Simulation summary

When a Sc-for-Hf substitution neighboring a missing O atom in ferroelectric orthorhombic hafnium dioxide is calculated with PBE0, the complex binding energy (Sc_{Hf}× + V_{O}•• ⇌ (Sc_{Hf}-V_{O})••, positive if bound) is 0.50 eV, the complex binding energy (Sc_{Hf}′ + V_{O}•• ⇌ (Sc_{Hf}-V_{O})•, positive if bound) is 0.82 eV, the complex binding energy (Sc_{Hf}′ + V_{O}• ⇌ (Sc_{Hf}-V_{O})×, positive if bound) is 0.47 eV, the complex binding energy (Sc_{Hf}′ + V_{O}× ⇌ (Sc_{Hf}-V_{O})′, positive if bound) is 0.03 eV and the complex binding energy (Sc_{Hf}′ + V_{O}′′ ⇌ (Sc_{Hf}-V_{O})′′′, positive if bound) is -0.23 eV.